Computed values

Within r2SCAN, LiMn₃O₆ [C2/c] is found to have a cell volume (Z = 8) of 816.0 Å³.

InGa₄BAs₆ [P3m1] was studied in LDA, where its volume of the conventional unit cell equals 259.0 Å³, its number of formula units Z equals 1 and its volume per atom equals 21.58 Å³.

Within PBEsol, Ag₃Bi₃ZrS₈ [R3̄m] is found to have a volume of the conventional unit cell (hexagonal axes, 45 atoms) of 998.8 Å³ and a volume per atom of 22.19 Å³.

Within r2SCAN, CaSnSeO₆ [P312] is found to have a conventional cell volume (Z = 1) of 114.1 Å³.

Within HSE06, Re₃Si [Pm3̄n] is found to have a unit cell volume of 112.1 Å³ and a number of atoms in the cell of 8.

Ca2RuH6 [Fm-3m] was studied in r2SCAN, where its unit cell volume (36 atoms) equals 371.2 Å³.

Within SevenNet-l3i5 (machine-learned potential), BaCaTi2O6 [Pm] (remark: doubtful) is found to have a volume of the conventional unit cell of 127.2 Å³ and a number of atoms in the cell of 10.

La3Mg3Ga8 [Immm] was studied in r2SCAN, where its cell volume V equals 599.8 Å³ and its number of formula units Z equals 2.